DFT (PBEsol) run on L12 TiAl3 (Pm-3m), Ga substituting for Al, 1 in 48 finished: ΔE_sub = -0.04 eV
r²SCAN shifted to the HSE06 gap run on Cs3AgCa2F9 (C2/m) finished: refractive index n at 11° from [010] (λ = 589 nm) = 1.55, refractive index (589 nm, 36° from c) = 1.55, n(589 nm) at 36° from the a axis = 1.59
r2SCAN meta-GGA run on CaZn9In2 (R-3m) finished: bare Drude plasma energy = 5.99 eV, minimum unscreened plasma energy over polarizations = 5.46 eV, energy of the lowest plasmon mode = 11.68 eV, plasmonic figure of merit −ε′/ε″ at 633 nm = 0.71, solar absorptance αs (opaque) = 21 %, luminous transmittance of a 10 nm thick film = 10 %
r²SCAN+D4 run on CuPS3 (P4_2/mnm), +1.2% uniaxial strain along [001] finished: total energy per atom referenced to zero strain = 0.571 meV/atom, tension-positive uniaxial stress = 0.755 GPa
r2SCAN meta-GGA run on Fe3GaSi2 (P2_12_12_1) finished: maximum local moment m_max = 1.80 μ_B, saturation magnetization = 0.74 T, magnitude of the spin polarization at the Fermi level = 59 %, lowest energy among non-FM spin configurations, referenced to FM = 36 meV per magnetic atom
GW (G₀W₀@r²SCAN) run on Ca5Ga6O14 (Cmc2_1) finished: computed E_gap = 5.82 eV
r2SCAN meta-GGA run on Mg5ZnO6 (C2/m) finished: mean Bader basin volume V_Bader of Mg = 4.5 Å3, mean Bader basin volume V_Bader of Zn = 8.6 Å3, mean Bader basin volume V_Bader of O = 13.6 Å3
MACE-MPA-0 (machine-learned potential) run on Pt2NiGa (P4/mmm), +2.25% shear strain between [001] and [100] finished: frequency of the lowest Γ-point optical mode (negative values denote imaginary frequencies) = 83.01 cm^-1
DFT (PBEsol) run on μ-Ta7Ni6, Nb on the Ta site (Nb_{Ta}) (15-fold site), 1 in 28 finished: ΔE_sub = 0.10 eV
r2SCAN meta-GGA run on InGa4 (I4/mmm) finished: unscreened plasma frequency = 6.99 eV, RMS Fermi velocity = 10.3 ×10⁵ m/s, ρλ = 11.2 ×10⁻¹⁶ Ω m², ωp,min = 5.26 eV, maximum Drude plasma frequency = 7.71 eV, resistivity scaling figure of merit ρλ for the best axis = 9.54 ×10⁻¹⁶ Ω m²
r²SCAN and r²SCAN+rVV10 run on Mg3AsP (P21/m) finished: maximum polar-mode LO frequency ωLO = 447 cm^-1
r2SCAN meta-GGA run on Ti4IrZn (P4/mmm) finished: shear modulus of elasticity = 79.9 GPa, modulus of elasticity = 204 GPa, Poisson ratio = 0.27, ρ_calc = 7.92 g cm⁻³, K = 149 GPa, universal anisotropy factor AU = 1.2